- Co$_{3}$Ga$_{7}$ (Im$\bar{3}$m, no. 229): DFT (r2SCAN) total magnetic moment 0.00 μB per formula unit
- VWCr2 (Fm-3m): DFT (r2SCAN) total magnetic moment 0.66 μB per formula unit
- Fe2GeO4 (Fd-3m): r2SCAN+D3 (remark: D3 may have made this false) total spin moment per formula unit 8.00 μB
- tungsten monoboride (Fm$\bar{3}$m, no. 225): DFT (r2SCAN) magnetic moment 0.00 μB/formula unit
- TiIrCo$_{4}$ (F$\bar{4}$3m, no. 216): DFT (r2SCAN) (remark: doubtful) net moment per formula unit 6.96 μB
- Lu4Se3S (Pm-3m): DFT (r2SCAN) total magnetic moment 0.00 μB per formula unit
- Na2(NH3)H2 (Cm): r2SCAN+rVV10 magnetic moment per formula unit 0.00 μB
- YbRhCu (Imma, no. 74): DFT (r2SCAN) total magnetization 0.00 μB per formula unit